orthorhombic TlInCuCl2Br2 in Cmcm, orthorhombic was studied in LDA+U, where its density of electronic states g(E) within roughly 0.4 eV on either side of the Fermi level equals 0.445 states/eV per atom. Within DFT-r2SCAN, V5Mo2Rh in I4/mmm is found to have a shear elastic modulus of 95.4 GPa, a tensile modulus of 252 GPa, a Poisson's ratio of 0.32, a mass density of 8.29 g/cm³, a B of 234 GPa and a universal anisotropy index A^U of 0.60. monoclinic ordered PbCdS0.5Se1.5 in Pm, monoclinic (+1.2% [001]/[010] shear strain) was studied in DFT-HSE06, where its calculated smallest direct gap equals 1.125 eV, its energy relative to the unstrained structure equals 0.234 meV atom⁻¹ and its shearing stress (τ) equals 0.247 GPa. orthorhombic SrCaMgAsBi in Cmc2_1, orthorhombic was studied in DFT-PBEsol, where its B0 equals 38 GPa. S on O's site in Gd2S3-type Y2O3 in Pnma (site 4c at 0.03 0.25 0.39) was studied in r2SCAN with HSE06 band edges (remark: further charges may be stable), where its zero-phonon energy for electron capture at a centre of charge +2 equals 2.64 eV. Within r2SCAN+U, quadruple perovskite NdCu3Fe4O12 is found to have a mean Nd Bader volume of 14.6 Å^3, a mean Cu Bader volume of 9.1 Å^3, a mean Fe Bader volume of 7.3 Å^3 and a mean O Bader volume of 11.0 Å^3. tetragonal Y2AgIn in P4/mmm, tetragonal was studied in DFT-r2SCAN, where its volume-specific absorption cross-section σ_abs/V of a small sphere in H₂O (400–700 nm) equals 18 μm²/μm³ and its volume-specific absorption cross-section σ_abs/V of a small sphere in H₂O (700–1350 nm) equals 5.2 μm²/μm³. rhombohedral KSn2P2 in R-3m, rhombohedral was studied in r2SCAN+rVV10, where its volume-specific absorption cross-section σ_abs/V of a small sphere in H₂O (400–700 nm) equals 7.3 μm²/μm³ and its volume-specific absorption cross-section σ_abs/V of a small sphere in H₂O (700–1350 nm) equals 4.4 μm²/μm³. Electron carriers in monoclinic La3RuI3 in P2_1/m, monoclinic was studied in r2SCAN with spin–orbit coupling (remark: The undoped crystal's own electrons and holes change the coefficient by 10 μV/K or more up to 10²⁰ per cm³ at 300 K, up to 10²¹ at 600 K and up to 10²¹ at 900 K, and the second set's often at heavier doping and lower temperature too. Those values, of which some even have their sign reversed, hang on the overlap, and on giving electrons and holes the same relaxation time. r2SCAN can close a real gap. HSE06 gives these bands a gap of 0.14 eV), where its thermoelectric power at 600 K and a carrier density of 1e+18 cm⁻³ equals 19 uV/K, its thermoelectric power at 600 K and a carrier density of 1e+19 cm⁻³ equals 17 uV/K, its thermoelectric power at 600 K and a carrier density of 1e+20 cm⁻³ equals -4 uV/K and its thermoelectric power at 600 K and a carrier density of 1e+21 cm⁻³ equals -44 uV/K. monoclinic C2H10Cr2N2O7 in C2/c, monoclinic was studied in DFT-HSE06, where its calculated band-gap energy equals 4.2 eV. Within DFT-r2SCAN, hexagonal LaMn6As4 in P-6m2, hexagonal is found to have a C11 of 135 GPa, a C12 of 29.4 GPa, a C13 of 42.2 GPa, a C33 of 157 GPa and a C44 of 41.5 GPa. Within HSEsol, YNiB2 in Amm2 (+2.25% uniaxial strain along [100]) is found to have an average volume per atom of 13 Å3/atom. tetragonal copper zinc silicon selenide in P-42_1m, tetragonal was studied in DFT-r2SCAN, where its B0 equals 70 GPa. Tl3BiBr6 in P21/c was studied in r2SCAN+rVV10, where its bismuth electric field gradient (Vzz) equals -1.67 ×10²¹ V/m², its Bi-site field-gradient asymmetry parameter equals 0.48, its magnitude of e²qQ/h at the Bi site equals 17.0 MHz and its highest NQR transition frequency for Bi equals 2.78 MHz. Within r2SCAN with spin–orbit coupling, p-type transport in rhombohedral ordered Mg0.5Zn0.5S in R3m, rhombohedral is found to have a max. power factor/τ (T = 300 K) of 18 ×10¹⁰ W/(m K² s), a max. power factor/τ (T = 600 K) of 49 ×10¹⁰ W/(m K² s) and a max. power factor/τ (T = 900 K) of 78 ×10¹⁰ W/(m K² s). Within TM, neutral Ca on the La site (Ca_La) (site 1 of 4) in tetragonal CaLa9Y2 in P4/mmm, tetragonal (24-atom supercell, referenced to the pure elements) (remark: doubtful: it includes the strain energy of another functional's geometry) is found to have an E_f of 0.0 eV.